Simulation summary

## film of crystalline PtRu on a-HfSiO$_{4}$
r²SCAN results
remark: a learned potential made the glass
metal work function after separation from the dielectric: 5.334 eV
unrelaxed work of separation: 0.943 J/m²

## Dy$_{2}$S$_{3}$ in R$\bar{3}$c, rhombohedral
HSE06 results
remark: 4f levels left out
calculated band gap: 3.41 eV
observed: Dy2S3 (γ, Th3P4-defect structure, I-43d): optical gap = 3.0 eV (optical absorption edge)

## 2H-TaTe2 in P63/mmc
r²SCAN+rVV10 results
E$_{hull}$: 26 meV per atom
mass density: 8.75 g/cc
formation energy per atom including spin-orbit coupling: -0.397 eV atom⁻¹
observed: TaTe2 (C2/m): density = 9.4 g/cm³

## Al$_{4}$Cr$_{2}$O$_{9}$ in P$\bar{3}$c1, trigonal
r²SCAN+U results
K$_{0}$: 249 GPa

## LuCoSi in P4/nmm, tetragonal
HSE06 results
lowest ω$_{opt}$(Γ) (< 0 if imaginary): 104.5 1/cm

## MgAuIn in F$\bar{4}$3m, cubic
r²SCAN results
unscreened Drude plasma energy: 7.63 eV
first (lowest) plasmon energy: 2.78 eV
above-plasmon transparency window width: 0.00 eV
localized surface plasmon resonance quality factor −ε$_{1}$/ε$_{2}$ at 633 nm: 3.1
fraction of incident sunlight absorbed by an opaque specimen: 21 %
visible light transmittance of a 10 nm film: 53 %

## Ba$_{2}$AlGeP in P2$_{1}$/m, monoclinic
r²SCAN results
shear sound speed (polycrystalline): 1.933 km s⁻¹
Debye characteristic temperature from elastic data: 200.3 K

## InGeTe$_{3}$ in P$\bar{3}$1m, trigonal
HSE06 + spin-orbit coupling results
intrinsic σ/τ along the a axis at 600 K: 0.0028 ×10¹⁸ per Ω m s
intrinsic σ/τ along the a axis at 900 K: 0.071 ×10¹⁸ per Ω m s
σ$_{c}$/τ (undoped, 600 K): 0.0019 ×10¹⁸ per Ω m s
σ$_{c}$/τ (undoped, 900 K): 0.061 ×10¹⁸ per Ω m s

## Pd$_{5}$AuIn$_{2}$ in Pbam, orthorhombic
r²SCAN results
450 nm reflectance: 58 %
550 nm reflectance: 66 %
633 nm reflectance: 68 %
650 nm reflectance: 68 %

## Ti$_{3}$Pd in Pm$\bar{3}$n, cubic
EAM (force field) results
remark: without LO-TO splitting
maximum zone-center phonon frequency (no LO-TO splitting): 400 1/cm

## 2H-SrNiO$_{3}$, under uniaxial strain of -1.5% in the [1$\bar{1}$00] direction
r²SCAN results
elastic strain energy: 1.450 meV per atom
σ (uniaxial, tension positive): -2.639 GPa

## Mg$_{2}$YAsO$_{6}$ in R3, rhombohedral, ordered, space group R3, 100% unlike pairs
PBEsol results
cell volume per atom: 10.9 A^3/atom

## BeGa$_{2}$S$_{4}$ in I$\bar{4}$2m, tetragonal
r²SCAN results
DOS effective mass m$_{d}$* of the conduction band: 0.29 m_e
effective conduction band density of states (300 K): 3.9e+18 cm⁻³
ΔE to next CB: 0.65 eV
hole effective mass: 1.1 m_e
density-of-states mass m$_{d}$* for holes: 2.5 m_e
valence-band effective DOS at 300 K: 9.9e+19 cm⁻³

## NbWB$_{2}$ in Pmc2$_{1}$, orthorhombic
r²SCAN results
ρλ along the worst axis: 11.2 ×10⁻¹⁶ Ω m²

## MnHP$_{2}$O$_{7}$ in P2$_{1}$/c, monoclinic
HSE06 results
magnitude of the largest Mn magnetic moment within atomic spheres: 3.31 μB

## Sc$_{8}$AsP$_{5}$Se$_{2}$ in Immm, orthorhombic
HSE06 results
calculated band gap: 0.00 eV